Simulation summary

Formula  Symmetry  Functional  Remark  Result
K2GeBr4  C2/m  PET-MAD-S 1.6 (machine-learned potential)  -  volume of the unit cell (Z = 2) 446.3 Å³; volume per atom 31.88 Å³
Rb$_2$CdO$_2$  No. 139  r2SCAN  -  unit cell volume 243.3 Å³; number of atoms in the cell 10
HfNbTi$_2$O$_8$  No. 3  PBEsol  -  conventional cell volume 148.6 Å³; number of formula units Z 1
PbSi5CGe5  P3m1  PET-OMAD-S (machine-learned potential)  doubtful: it relaxed to a cell whose proportions differ from the given one's by over 8%  cell volume 247.1 Å³; number of atoms in the cell 12
Ag  No. 229  LAK  -  cell volume V 39.09 Å³; number of atoms in the cell 2; volume per atom 19.54 Å³
Fe$_4$F$_{13}$  No. 166  r²SCAN+U  -  cell volume (hexagonal axes) 1387 Å³; number of atoms in the cell 102
ZrB12  Fm-3m  HSE06  -  volume of the unit cell 399.8 Å³; number of formula units Z 4; volume per atom 7.689 Å³
Ce1 Co5 P3  Cmcm  r2SCAN  -  unit cell volume (Z = 4) 458.3 Å³
LiPdGa$_2$  No. 225  LDA  -  volume of the conventional unit cell (16 atoms) 219.1 Å³
Fe$_2$AlSi$_2$  No. 164  HSE06  -  unit cell volume 59.94 Å³; number of atoms in the cell 5
Zr11N16  P-4  r2SCAN  -  unit-cell volume 310.8 Å³; number of atoms in the cell 27
Zn$_4$InFeO$_7$  No. 194  PBE+U  -  unit cell volume 324.0 Å³; number of formula units Z 2
Bi$_2$Sb$_4$O$_{13}$  No. 15  r2SCAN  -  unit cell volume (76 atoms) 956.1 Å³; volume per atom 12.58 Å³
KClO$_4$  No. 42  PBE  -  volume of the unit cell (72 atoms) 1340 Å³
Cs2RbNbOF5  I4mm  r2SCAN  -  unit-cell volume 416.2 Å³; number of atoms in the cell 20
Ta2Mo3Fe  R-3m  r2SCAN  doubtful  cell volume (hexagonal axes) 291.2 Å³; number of formula units Z 3